When P-3m1 CaO2H2(0001) on Fm-3m NaF(100) is calculated with r2SCAN+rVV10 with HSE06 band edges, the valence-band offset (film minus the substrate) is 1.80 eV and the conduction-band offset (film minus the substrate) is -0.90 eV. We ran r2SCAN+rVV10 with HSE06 band edges on orthorhombic Ag₂GeS₃(100) on a monoclinic HfO₂(11-1) substrate and found that its valence-band offset (film minus the substrate) is 2.21 eV and its conduction-band offset (film minus the substrate) is -1.84 eV. We ran r2SCAN+rVV10 with HSE06 band edges on tetragonal InGaSb₂(100) [zincblende (110)] on a cubic CaF₂(110) substrate and found that its valence-band offset (film minus the substrate) is 6.19 eV and its conduction-band offset (film minus the substrate) is -3.19 eV. We ran r2SCAN+rVV10 with HSE06 band edges on hexagonal CaAgP(10-10) on a rhombohedral MoS₂(0001) substrate and found that its valence-band offset (film minus the substrate) is 1.16 eV and its conduction-band offset (film minus the substrate) is -0.11 eV.